Computed values

1. BaPt₂P₃ (barium platinum phosphide) (space group P2₁/c, monoclinic), C_P, 4e (0.46, 0.15, 0.17), under optimal growth conditions for forming this defect: r²SCAN with HSE06 band edges (remark: further charges may be stable) defect formation energy ΔH_D,q (q = +1, E_F = E_V) 1.88 eV, defect formation energy ΔH_D,q (q = -1, E_F = E_V) 2.57 eV
2. CsRbGeSeS₂ (space group C2/m, monoclinic): r²SCAN+rVV10 shortest Ge–S bond length 2.15 angstrom, shortest Ge–Se bond length 2.30 angstrom, shortest Rb–S bond length 3.33 angstrom, shortest Cs–S bond length 3.49 angstrom
3. Eu₂PBr (space group R-3m, rhombohedral): r²SCAN+rVV10 mean interband ε″ (800–2500 nm) 7.8
4. PtAuCl₄ (platinum gold chloride) (space group P-1, triclinic): r²SCAN+rVV10 energy above the convex hull 73 meV atom⁻¹, crystal binding energy relative to isolated atoms 2.99 eV/atom, mass density 6.24 g/cm³, SOC-corrected formation energy -0.454 eV/atom
5. BaSbAsO₆ (space group P312, trigonal): r2SCAN rms displacement of Ba along c at 298 K 0.076 angstrom, root-mean-square displacement of barium perpendicular to the c axis at 298 K 0.099 angstrom, rms displacement of Sb along c at 298 K 0.079 angstrom, root-mean-square displacement of antimony perpendicular to the c axis at 298 K 0.062 angstrom, rms displacement of As along c at 298 K 0.079 angstrom, root-mean-square displacement of arsenic perpendicular to the c axis at 298 K 0.063 angstrom
6. Ag3Sn (space group Fm-3m): r2SCAN avg. Bader vol. (Ag) 18.3 Å^3, avg. Bader vol. (Sn) 21.1 Å^3
7. La-Co-In compound La₃Co₂In₃ (space group C2/m, monoclinic): r2SCAN real part of the relative permittivity at 633 nm 2.3, imaginary part of the dielectric function at 633 nm 22
8. Rb₃Y₂ScSe₂S₄ (space group P-3m1, trigonal): HSE06 calculated E_g^dir 3.18 eV
9. ErAsSe (space group Pnma): r2SCAN G 55.5 GPa, E-modulus 136 GPa, Poisson's coefficient ν 0.23, mass density 8.18 g/cm³, hydrostatic bulk modulus 83.1 GPa, universal anisotropy factor A_U 0.39
10. NiMnP₂O₇ (space group C2, monoclinic), calculated at 300 K: r²SCAN+U thermal-conductivity-weighted median phonon group velocity 2.5 km/s
11. Ni3Pt2B2 (space group C2/m): r2SCAN (remark: metallic, and in good metals electrons carry most of the heat) Pugh's ductility index (B/G) 3.49, v_l 5.10 km/s, shear-wave speed c_s 2.32 km/s, mean sound speed 2.62 km/s, Debye characteristic temperature 357 K, theoretical minimum κ_L 1.1 W/(m K)
12. BaAlSi₅O₂N₇ (space group P1, triclinic), calculated at 600 K: r2SCAN κ_ph ∥ a 4.6 W/(m K), b-axis lattice thermal conductivity 4.1 W/(m K), κ_L along c 3.9 W/(m K)
13. Rb₂BaZn₂Se₄ (rubidium barium zinc selenide) (space group C2/m, monoclinic): r²SCAN+rVV10 electron density-of-states effective mass 0.26 m₀, conduction band effective density of states N_c at 300 K 3.3e+18 cm⁻³, energy difference between the first and second conduction bands 0.49 eV, hole mass 1.0 m₀, m*_DOS,h 1.9 m₀, effective valence band density of states (300 K) 6.6e+19 cm⁻³
14. Pr₂O₂Se (space group P-3m1, trigonal): r2SCAN electric field gradient V_zz at O -1.53 ×10²¹ V/m², η of the EFG at O 0.00, O quadrupolar coupling constant C_Q (absolute value) 0.950 MHz, highest ν_NQR(O) 0.285 MHz, electric field gradient V_zz at Se 4.39 ×10²¹ V/m², η of the EFG at Se 0.00
15. ScFBrI (space group R3m, rhombohedral): BEEF-vdW (remark: doubtful) hole effective mass m_h* harmonically averaged over directions 0.668 m₀
16. NaSbO₂F₂ (space group P2₁/c, monoclinic): r2SCAN electric field gradient V_zz at Na -0.73 ×10²¹ V/m², η of the EFG at Na 0.49, Na quadrupolar coupling constant C_Q (absolute value) 1.83 MHz, highest ν_NQR(Na) 0.950 MHz, electric field gradient V_zz at Sb -8.73 ×10²¹ V/m², η of the EFG at Sb 0.68